DFT results

When K3GaWN4 (potassium gallium tungsten nitride) in Pnna, no. 52 is calculated with r2SCAN, the surface energy weighted by Wulff facet area fractions is 0.56 J/m^2, the area fraction of the dominant facet family in the Wulff shape is 50 %, the flatness of the Wulff polyhedron is 1.05, the elongation of the equilibrium morphology is 2.65, the Wulff crystal sphericity is 0.82 and the ΔEf (5 nm particle) is -0.392 eV atom⁻¹.
We ran r2SCAN+rVV10 on LiSn3Te4 (lithium tin telluride) in Cmmm, no. 65 and found that its surface energy weighted by Wulff facet area fractions is 0.38 J/m^2, its flatness of the Wulff polyhedron is 1.02, its elongation of the equilibrium morphology is 1.08, its Wulff crystal sphericity is 0.93 and its ΔEf (5 nm particle) is -0.338 eV atom⁻¹.
We ran r2SCAN on CsOs8Si6As2 in P4/mmm, no. 123 and found that its surface energy weighted by Wulff facet area fractions is 0.67 J/m^2, its area fraction of the dominant facet family in the Wulff shape is 72 %, its flatness of the Wulff polyhedron is 5.27, its elongation of the equilibrium morphology is 1, its Wulff crystal sphericity is 0.61 and its ΔEf (5 nm particle) is -0.134 eV atom⁻¹.
When C40 TaGe2 in P6422, no. 181 is calculated with r2SCAN, the surface energy weighted by Wulff facet area fractions is 1.49 J/m^2, the area fraction of the dominant facet family in the Wulff shape is 50 %, the flatness of the Wulff polyhedron is 1, the elongation of the equilibrium morphology is 1.14, the Wulff crystal sphericity is 0.95 and the ΔEf (5 nm particle) is -0.010 eV atom⁻¹.
When Rb3Al11O18 in P-3m1 is calculated with r2SCAN+rVV10, the surface energy weighted by Wulff facet area fractions is 0.63 J/m^2, the area fraction of the dominant facet family in the Wulff shape is 70 %, the flatness of the Wulff polyhedron is 4.8, the elongation of the equilibrium morphology is 1, the Wulff crystal sphericity is 0.61 and the ΔEf (5 nm particle) is -3.024 eV atom⁻¹.